First-principles data

Ba₃Ca₃Sr₂Ta₄O₁₈ [#174] | r2SCAN meta-GGA | average electron effective mass 2.27 m₀
CaCdZnTe₂Se [#5] | DFT (PBEsol) | average electron effective mass 0.14 m₀
RbAuUTeSe₂ [#63] | r2SCAN+rVV10 | average electron effective mass 4.20 m₀
MgNb2O6 [P21/c] | r2SCAN meta-GGA | average electron effective mass 2.10 m₀